Computed values

1. ordered ZnTe$_{0.5}$Se$_{0.5}$ (#160), Fe$_{\mathrm{Zn}}$ defect, site 3a at 0 0 0: r2SCAN+rVV10 with HSE06 band edges charge-state transition level (1+/0) referenced to the VBM 0.35 eV, donor ionization energy (1+/0) 1.20 eV
2. barium holmium oxide (BaHo$_2$O$_4$) (#62): r2SCAN meta-GGA elastic tensor component C$_{11}$ 201 GPa, elastic tensor component C$_{12}$ 74.1 GPa, elastic tensor component C$_{13}$ 83.7 GPa, elastic tensor component C$_{22}$ 273 GPa, elastic tensor component C$_{23}$ 90.5 GPa, elastic tensor component C$_{33}$ 213 GPa
3. lanthanum palladium antimonide (La$_4$Pd$_3$Sb$_8$) (#115): r2SCAN+rVV10 Bader partial charge averaged over La sites 1.53 e, Bader partial charge averaged over Pd sites -0.66 e, Bader partial charge averaged over Sb sites -0.52 e
4. intermetallic MnAu$_{12}$Al$_6$ (#148): r2SCAN meta-GGA volume per atom 17.6 Å3/atom